DFT results

Crystal; Space group; Functional; Remark; Result
MgIr2Sn2; P-3m1; optB86b-vdW; -; "crystal density 11.32 g/cc; signed distance to the hull of all other phases (positive above) 31 meV/atom; DOS at EF 0.40 per eV per atom"
ε-indium(III) sulfide; -; r²SCAN + spin-orbit coupling; The undoped crystal's own electrons and holes change the coefficient by 10 μV/K or more up to 10¹⁸ per cm³ at 900 K, and the second set's often at heavier doping and lower temperature too. Those values hang on the gap, and on giving electrons and holes the same relaxation time. r2SCAN usually makes a gap too narrow. HSE06 gives these bands a gap of 1.40 eV; "intrinsic Saa(600 K) -662 μV/K; intrinsic Saa(900 K) -446 μV/K; Seebeck coefficient Sc of the undoped material at 600 K -654 μV/K; Seebeck coefficient Sc of the undoped material at 900 K -424 μV/K"